First-principles data

crystal, space group, system, theory, result
copper zinc silicon selenide, No. 82, temperature: 300, Boltzmann equation in r2SCAN, "directionally averaged lattice contribution to the thermal conductivity at 300 K (DFT, r2SCAN) 5 W m-1 K-1; minimum principal component of κph(300 K) from the BTE at the r²SCAN level 4.98 W m-1 K-1; κph anisotropy ratio (max/min, 300 K, r2SCAN-BTE) 1.02; r2SCAN Boltzmann-equation mean phonon linewidth relative to frequency at 300 K 2.3 %; wave-like tunneling fraction of the lattice thermal conductivity at 300 K from the Boltzmann transport equation with r2SCAN 2 %"
potassium strontium bismuth oxide KSrBiO3, No. 147, temperature: 300, Boltzmann equation in r2SCAN, "directionally averaged lattice contribution to the thermal conductivity at 300 K (DFT, r2SCAN) 1.55 W m-1 K-1"
PbAs2O6, P-31m, temperature: 300, Boltzmann equation in r2SCAN, "directionally averaged lattice contribution to the thermal conductivity at 300 K (DFT, r2SCAN) 8.1 W m-1 K-1; minimum principal component of κph(300 K) from the BTE at the r²SCAN level 3.50 W m-1 K-1; κph anisotropy ratio (max/min, 300 K, r2SCAN-BTE) 2.99; r2SCAN Boltzmann-equation mean phonon linewidth relative to frequency at 300 K 1.3 %; wave-like tunneling fraction of the lattice thermal conductivity at 300 K from the Boltzmann transport equation with r2SCAN 3 %"
gallium rhodium oxide GaRhO3, No. 161, temperature: 300, Boltzmann equation in r2SCAN, "directionally averaged lattice contribution to the thermal conductivity at 300 K (DFT, r2SCAN) 23.9 W m-1 K-1; minimum principal component of κph(300 K) from the BTE at the r²SCAN level 23.29 W m-1 K-1; κph anisotropy ratio (max/min, 300 K, r2SCAN-BTE) 1.08; r2SCAN Boltzmann-equation mean phonon linewidth relative to frequency at 300 K 1.1 %; wave-like tunneling fraction of the lattice thermal conductivity at 300 K from the Boltzmann transport equation with r2SCAN 1 %"
yttrium oxysulfide, No. 194, temperature: 300, Boltzmann equation in r2SCAN, "directionally averaged lattice contribution to the thermal conductivity at 300 K (DFT, r2SCAN) 13.0 W m-1 K-1; minimum principal component of κph(300 K) from the BTE at the r²SCAN level 8.72 W m-1 K-1; κph anisotropy ratio (max/min, 300 K, r2SCAN-BTE) 1.73; r2SCAN Boltzmann-equation mean phonon linewidth relative to frequency at 300 K 1.1 %; wave-like tunneling fraction of the lattice thermal conductivity at 300 K from the Boltzmann transport equation with r2SCAN 2 %"
cesium cobalt niobium sulfide CsCo2NbS6, No. 5, temperature: 300, Boltzmann equation in r2SCAN, "directionally averaged lattice contribution to the thermal conductivity at 300 K (DFT, r2SCAN) 1.04 W m-1 K-1; minimum principal component of κph(300 K) from the BTE at the r²SCAN level 0.46 W m-1 K-1; κph anisotropy ratio (max/min, 300 K, r2SCAN-BTE) 3.00; r2SCAN Boltzmann-equation mean phonon linewidth relative to frequency at 300 K 3.9 %; wave-like tunneling fraction of the lattice thermal conductivity at 300 K from the Boltzmann transport equation with r2SCAN 15 %"
rhombohedral copper scandium oxide, -, temperature: 300, Boltzmann equation in r2SCAN, "directionally averaged lattice contribution to the thermal conductivity at 300 K (DFT, r2SCAN) 23.0 W m-1 K-1; minimum principal component of κph(300 K) from the BTE at the r²SCAN level 19.60 W m-1 K-1; r2SCAN Boltzmann-equation mean phonon linewidth relative to frequency at 300 K 1.6 %; wave-like tunneling fraction of the lattice thermal conductivity at 300 K from the Boltzmann transport equation with r2SCAN 1 %"
Sr2ScSbO6, No. 14, -, Boltzmann equation in r2SCAN, "directionally averaged lattice contribution to the thermal conductivity at 300 K (DFT, r2SCAN) 3.43 W m-1 K-1"
Na2Zn(CO3)2, R-3, -, Boltzmann equation in r2SCAN, "directionally averaged lattice contribution to the thermal conductivity at 300 K (DFT, r2SCAN) 2.63 W m-1 K-1; κph anisotropy ratio (max/min, 300 K, r2SCAN-BTE) 1.12; minimum principal component of κph(300 K) from the BTE at the r²SCAN level 2.44 W m-1 K-1; r2SCAN Boltzmann-equation mean phonon linewidth relative to frequency at 300 K 4.6 %"
CsWO2(AsO4), No. 70, temperature: 300, Boltzmann equation in r2SCAN, "directionally averaged lattice contribution to the thermal conductivity at 300 K (DFT, r2SCAN) 0.87 W m-1 K-1; minimum principal component of κph(300 K) from the BTE at the r²SCAN level 0.67 W m-1 K-1; κph anisotropy ratio (max/min, 300 K, r2SCAN-BTE) 1.58; r2SCAN Boltzmann-equation mean phonon linewidth relative to frequency at 300 K 5.1 %; wave-like tunneling fraction of the lattice thermal conductivity at 300 K from the Boltzmann transport equation with r2SCAN 42 %"
hexagonal ErGaO3, -, temperature: 300, Boltzmann equation in r2SCAN, "directionally averaged lattice contribution to the thermal conductivity at 300 K (DFT, r2SCAN) 14.36 W m-1 K-1; minimum principal component of κph(300 K) from the BTE at the r²SCAN level 13.37 W m-1 K-1; κph anisotropy ratio (max/min, 300 K, r2SCAN-BTE) 1.22; mean relative phonon linewidth at 300 K (r2SCAN) 2.1 %; wave-like tunneling fraction of the lattice thermal conductivity at 300 K from the Boltzmann transport equation with r2SCAN 4 %"
PbGeO3, Pm-3m, -, Boltzmann equation in r2SCAN, "directionally averaged lattice contribution to the thermal conductivity at 300 K (DFT, r2SCAN) 3.97 W m-1 K-1"
rubidium lithium hafnium selenide Rb2Li2HfSe4, No. 12, -, Boltzmann equation in r2SCAN, "directionally averaged lattice contribution to the thermal conductivity at 300 K (DFT, r2SCAN) 1.6 W m-1 K-1"